Simulation summary

formula, space group, method, result
CsFe2SnBr8, P1, r2SCAN+U+rVV10, conventional cell volume 397.9 Å³; number of formula units Z 1
MnCoNi, P3m1, MACE-MPA-0 (machine-learned potential), unit-cell volume (3 atoms) 32.84 Å³
Cu₃AlS₄, I-42m, r2SCAN+D3(BJ)-ATM+SOC, cell volume V 283.0 Å³; number of formula units Z 2; volume per atom 17.69 Å³
PrPtSb, P6₃mc, DFT-r2SCAN, unit cell volume (Z = 2) 148.8 Å³
NaScHf₂S₆, C2/m, DFT-r2SCAN, cell volume V 479.4 Å³; number of atoms in the cell 20; volume per atom 23.97 Å³
niningerite (MgS), -, DFT-r2SCAN, unit cell volume 140.0 Å³; number of formula units Z 4; volume per atom 17.50 Å³
GdNi2Al3, P6/mmm, PBE+U, cell volume (18 atoms) 289.8 Å³; volume per atom 16.10 Å³
B₃PSb₂, P3m1, HISS+SOC, volume of the conventional unit cell (12 atoms) 186.4 Å³
Zn₄SeTe₃, I-42m, DFT-PBEsol, unit cell volume 422.9 Å³; number of formula units Z 2
NbCoSi, Pnma, DFT-r2SCAN, unit cell volume (12 atoms) 158.2 Å³
AlInGaAsP₂, C222₁, DFT-HSE06, conventional cell volume 548.7 Å³; number of atoms in the cell 24
CaAg, Cmcm, DFT-r2SCAN, volume of the unit cell 214.8 Å³; number of atoms in the cell 8; volume per atom 26.86 Å³